{"compound": "monoclinic indium orthoniobate", "system": "H in an interstitial position", "method": "DD-RSH-CAM", "remark": "further charges may be stable", "emission FWHM at 300 K for hole capture in charge state 0 [eV]": 0.74}